First-principles data

Q: What does DFT-r2SCAN give for Au1 Li2 Sb1 in F-43m?
A: The ρ_calc is 7.85 g/cc, the cohesion energy is 2.86 eV/atom and the DOS(EF) is 0.05 per eV per atom.

Q: What does at 0 K, r2SCAN give for Al1 La1 Pb1 S4 in P2_1?
A: The maximum clamped Pockels coefficient r^S is 15.02 pm/V, the clamped Pockels figure of merit n³r maximised over direction is 245.9 pm/V and the largest clamped electro-optic figure of merit n³r/ε with ε along the field is 6.17 pm/V.